1. amorphous Si68Ca32 oxynitride with 60% N: r²SCAN+rVV10 (remark: a learned potential made the glass) ε_∞ 3.51, ε(0) 10.4
2. Al₀.₆₁Si₀.₃₉O₁.₆₉₅ glass: r²SCAN+rVV10 (remark: a learned potential made the glass) ε_∞ 2.55, ε(0) 6.49
3. In₀.₅₅Zn₀.₂₆W₀.₁₉O₁.₆₅₅ glass: r²SCAN+rVV10 (remark: a learned potential made the glass) ε_∞ 4.24, ε(0) 17.4
4. amorphous Hf37La31Al25Zr7 oxynitride with 22% N: r²SCAN+rVV10 (remark: a learned potential made the glass) ε_∞ 4.55, ε(0) 20.8
5. C₀.₄₄B₀.₃₅Si₀.₂₁ glass (2.629 g/cm3): r²SCAN+rVV10 (remark: a learned potential made the glass) ε_∞ 9.40, ε(0) 14.4
6. Ge₃₀Se₂₇Te₄₃ glass: r²SCAN+rVV10 (remark: a learned potential made the glass) ε_∞ 11.7, ε(0) 22.7
7. La₀.₃₂Lu₀.₃Al₀.₂Hf₀.₁₈O₁.₅₉ glass: r²SCAN+rVV10 (remark: a learned potential made the glass) ε_∞ 3.94, ε(0) 19.1
8. amorphous Hf82Al18 oxide: r²SCAN+rVV10 (remark: a learned potential made the glass) ε_∞ 4.18, ε(0) 18.0
9. Ga₀.₃₂Si₀.₂₈W₀.₂Zn₀.₂O₁.₈₄ glass: r²SCAN+rVV10 (remark: a learned potential made the glass) ε_∞ 3.12, ε(0) 9.31
10. amorphous As41Ge22S37: r²SCAN+rVV10 (remark: a learned potential made the glass) ε_∞ 8.69, ε(0) 12.4
11. N₄₃O₁₀Si₄₇ glass (2.877 g/cm3): r²SCAN+rVV10 (remark: a learned potential made the glass) ε_∞ 5.02, ε(0) 9.78
12. amorphous Al54Na25P11Si10 oxide: r²SCAN+rVV10 (remark: a learned potential made the glass) ε_∞ 2.43, ε(0) 7.17